DFT results

formula; space group; functional; energy above hull [meV/atom]; density [g/cm³]
triclinic CuF6Mn; #2; r²SCAN+U; 0.0; 4.19